{"compound": "Fe6SiP2", "space_group": "P-62m, hexagonal", "method": "r2SCAN", "mean atomic volume [Å³/atom]": 11}
{"compound": "lutetium oxide fluoride", "space_group": "R-3m, rhombohedral", "method": "MS2", "remark": "doubtful: it includes the strain energy of another functional's geometry", "formation energy [eV/atom]": -3.9}
{"compound": "CsMnF4", "space_group": "P4/mbm, tetragonal", "method": "r²SCAN+U", "calculated density [g/cm^3]": 4.43}
{"compound": "PbThO2(TeO3)", "space_group": "Cm, monoclinic", "method": "r²SCANh", "signed distance to the hull of all other phases (positive above) [meV atom⁻¹]": 63}
{"compound": "LuTiNbO6", "space_group": "P3", "method": "DD-r²SCANH with spin-orbit coupling", "DD-r2SCANH minimum direct gap minus fundamental gap [eV]": 0.05}
{"compound": "PtTe", "space_group": "R-3m, rhombohedral", "method": "r2SCAN", "majority-minus-minority spin polarisation of the current [%]": 0.0, "smallest principal plasma frequency [eV]": 5.18, "maximum directional plasma frequency ω_p,max [eV]": 6.83, "ρλ [10⁻¹⁶ Ω m²]": 11.1, "(ρλ)_min (best transport axis) [10⁻¹⁶ Ω m²]": 9.7, "resistivity scaling figure of merit ρ_0 × λ (worst axis) [10⁻¹⁶ Ω m²]": 15.7}
{"compound": "BaSrCdSb2", "space_group": "Cmc21, orthorhombic", "method": "r²SCAN, of the electrons alone, at long wavelengths", "double refraction": 0.126, "index of refraction": 3.190}
{"compound": "Li8ICl7", "space_group": "Fm-3m, cubic", "method": "SevenNet-0 (machine-learned potential)", "mean atomic volume [Å³/atom]": 18}
{"compound": "RuIrAlCu", "space_group": "P3m1", "method": "PBEsol", "calculated density [g/cm^3]": 11.92, "⟨d_NN⟩ [Å]": 2.574, "cell parameter a [Å]": 2.731, "unit-cell parameter c [Å]": 8.278, "average distance from the Al site to its 12 nearest neighbors [Å]": 2.645}
{"compound": "HfWSe5", "space_group": "I4mm, tetragonal", "system": "at 2 GPa", "method": "PBEsol", "density of states N(E) averaged over approximately E_F ± 0.2 eV [states/eV per atom]": 0.557}
{"compound": "Ga2TeSe", "space_group": "R3m, rhombohedral", "system": "isolated sheet, 4 layers", "method": "LDA", "remark": "doubtful", "VBM depth below vacuum [eV]": 4.6}
{"compound": "In2O2(CO3)", "space_group": "Cm", "method": "r2SCAN", "formation energy [eV/atom]": -1.6}